When Va_Na in elpasolite Cs2NaErCl6 (Δμ at the growth limit of lowest defect ΔH_f) is calculated with r²SCAN+rVV10 with HSE06 band edges (remark: further charges may be stable), the formation energy for E_F in the middle of the band gap is -0.40 eV.
We ran r²SCAN+rVV10 on BaAg2GeSe2S2 (C2) and found that its energy above hull (E_hull) is 7 meV atom⁻¹, its E_coh is 3.90 eV per atom and its theoretical density is 5.44 g/cc.
When S_P in α-ZnP2 (Wyckoff position 8b at (0.01, 0.02, 0.37)) is calculated with r²SCAN with HSE06 band edges, the zero-phonon line for hole capture in charge state 0 is 1.47 eV and the avg. phonon energy (h⁺ capture at q = 0) is 23 meV.
When FeNiP6 (C2/m) is calculated with r²SCAN, the CIE 1976 lightness is 75, the CIELAB red-green coordinate a* is 1, the b* value is -2 and the C* value in CIELAB color space is 2.
When Na3PtGa3O8 (R-3m) is calculated with r²SCAN shifted to the HSE06 gap, the refractive index at 589 nm (E ⊥ c) is 1.99 and the refractive index along the c axis at 589 nm is 1.83.
We ran r²SCAN on Cu2AlSe2S (Cc) (calculated at 300 K) (remark: metallic, and in good metals electrons carry most of the heat; the lattice part leaves out scattering by electrons, so may be too high) and found that its lattice thermal conductivity along the a axis within a single 100 nm grain is 3.3 W/m-K, its intragrain lattice thermal conductivity along b for a grain size of 100 nm is 3.2 W/m-K and its κ_L ∥ c (within one 100 nm grain) is 3.4 W/m-K.
We ran r²SCAN+rVV10 on Cs5RbCl6 (C2/m) and found that its energy above hull (E_hull) is 36 meV atom⁻¹, its E_coh is 3.34 eV per atom and its theoretical density is 3.30 g/cc.
We ran r²SCAN on AgFeS2 (I-42d) and found that its S NQCC (absolute value) is 1.90 MHz and its frequency of the uppermost S NQR line is 1.06 MHz.
We ran HSE on CaMo(BO3)2 (C2/c) and found that its computed lowest direct bandgap is 2.16 eV.
We ran r²SCAN on Y4MnIn (C2/m) and found that its In NQCC (absolute value) is 53.2 MHz and its frequency of the uppermost In NQR line is 8.47 MHz.
When Y2VO4(PO4) (I-4m2) (at 300 K) is calculated with r²SCAN, the 50% quantile of the κ_L-weighted phonon frequency distribution is 80 cm-1 and the 90% quantile of the κ_L-weighted phonon frequency distribution is 186 cm-1.
When Ca2SnO4(101) (Pbam) with a GdVO4(110) (I41/amd) overlayer is calculated with r²SCAN+rVV10, the work of separation is 0.992 J/m2, the minimum interfacial distance is 2.18 angstrom and the interfacial dipole energy is 0.347 eV.
When TiV4Fe5 (P4/mmm) is calculated with r²SCAN, the average imaginary part of the interband relative permittivity (800–2500 nm) is 29.
We ran r²SCAN+rVV10 on Tl3ScPa2Te6 (C2/m) and found that its local magnetic moment on Sc is 0.26 μB and its local magnetic moment on Pa is 1.38 μB.
When SrInGeH (P3m1) is calculated with GW (G0W0 from HSE06), the computed minimum direct band gap is 1.362 eV.
When YB2 (C2/m) (in the unit cell of YC2) is calculated with HSE, the density of states within about 0.2 eV of the Fermi energy is 0.248 states/eV per atom.